We ran r2SCAN+rVV10 on CrPSe2S2 [C2/m] (at 600 K) and found that its median group velocity v$_{g}$ of the heat carriers in the most thermally resistive direction is 1.3 km/s and its median relaxation time of heat-carrying phonons along the lowest-κ direction is 23 ps.
When Sr$_{3}$Fe$_{2}$O$_{4}$Cl$_{2}$ [I4/mmm] (temperature: 600 K) is calculated with r2SCAN+U, the median group velocity v$_{g}$ of the heat carriers in the most thermally resistive direction is 1.5 km/s and the median relaxation time of heat-carrying phonons along the lowest-κ direction is 3.4 ps.